Calculated properties

At the hybrid DFT (HSE06) level, a Li-for-Cd substitution (Li_Cd) in CdInAsS (space group R3m, no. 160) shows a transition level above valence band (0/-1) of 0.04 eV and a transition level below conduction band (0/-1) of 0.88 eV.
At the r²SCAN+rVV10 with HSE06 band edges level, Sr on Ag's site in Ag2CdSnSeS3 (space group Cm) shows a transition level above valence band (+1/0) of 1.11 eV and a transition level below conduction band (+1/0) of 0.02 eV.
At the r²SCAN with HSE06 band edges level, a Te-for-Sb substitution (Te_Sb) in half-Heusler ZrRhSb (remark: further charges may be stable) shows a transition level above valence band (+1/0) of 1.49 eV and a transition level below conduction band (+1/0) of 0.05 eV.
At the r²SCAN+rVV10 with HSE06 band edges level, a vacancy on the Zn sublattice (V_Zn) in Sr2ZnP2 (space group Ibam, no. 72) shows a transition level above valence band (0/-1) of 0.02 eV, a transition level below conduction band (0/-1) of 1.38 eV, a transition level above valence band (-1/-2) of 0.10 eV and a transition level below conduction band (-1/-2) of 1.30 eV.
At the r²SCAN with HSE06 band edges level, a vacancy on the O sublattice (V_O) in Ba2Y(CO3)2F3 (space group Pbcn, no. 60) (8d: 0.2, 0.12, 0.86) (remark: further charges may be stable) shows a transition level above valence band (+2/+1) of 2.41 eV, a transition level below conduction band (+2/+1) of 4.96 eV, a transition level above valence band (+1/0) of 2.95 eV, a transition level below conduction band (+1/0) of 4.41 eV, a transition level above valence band (0/-1) of 6.23 eV and a transition level below conduction band (0/-1) of 1.14 eV.
At the hybrid DFT (HSE06) level, a Mg-for-Al substitution (Mg_Al) in CuAu-ordered CuAlS2 shows a transition level above valence band (0/-1) of 0.28 eV and a transition level below conduction band (0/-1) of 2.48 eV.
According to DFT (r2SCAN), the Be–H complex (Be_Al–H_i) in B3 AlAs (remark: Be_Al–H_i(-2) is lower with its parts further apart) has a transition level above valence band (0/-2) of 1.48 eV.
At the DD-RSH-CAM level, interstitial H (H_i) in BiSb3O9 (space group P21/m, no. 11) (remark: further charges may be stable) shows a transition level above valence band (+1/0) of 4.71 eV and a transition level below conduction band (+1/0) of 0.05 eV.
According to hybrid DFT (HSE06), the Al–Te complex (Al_Si–Te_Si) in diamond cubic Si (space group Fd-3m, no. 227) has a transition level above valence band (+1/0) of 1.06 eV and a transition level below conduction band (+1/0) of 0.08 eV.
According to r²SCAN with HSE06 band edges, Zn vacancy in Dy2ZnS4 (space group Pnma) (remark: 4f levels left out) has a transition level above valence band (+4/+3) of 0.15 eV, a transition level below conduction band (+4/+3) of 3.17 eV, a transition level above valence band (+3/+2) of 0.19 eV, a transition level below conduction band (+3/+2) of 3.13 eV, a transition level above valence band (+2/-1) of 0.70 eV and a transition level below conduction band (+2/-1) of 2.62 eV.
According to r²SCAN+rVV10 with HSE06 band edges, a S-on-Cd antisite (S_Cd) in Cd2SeS (space group P3m1, no. 156) (Wyck. 1b, frac. coords. 1/3 2/3 0.48) has a transition level above valence band (+2/+1) of 0.15 eV, a transition level below conduction band (+2/+1) of 1.59 eV, a transition level above valence band (+1/0) of 0.56 eV, a transition level below conduction band (+1/0) of 1.18 eV, a transition level above valence band (0/-1) of 1.12 eV and a transition level below conduction band (0/-1) of 0.61 eV.
According to hybrid DFT (HSE06), a vacancy on the O sublattice (V_O) in La2SiO5 (space group C2/c, no. 15) (8f site at (0.02, 0.09, 0.89)) (remark: further charges may be stable) has a transition level above valence band (+2/+1) of 3.91 eV, a transition level below conduction band (+2/+1) of 2.38 eV, a transition level above valence band (+1/0) of 4.87 eV, a transition level below conduction band (+1/0) of 1.41 eV, a transition level above valence band (0/-1) of 5.94 eV and a transition level below conduction band (0/-1) of 0.34 eV.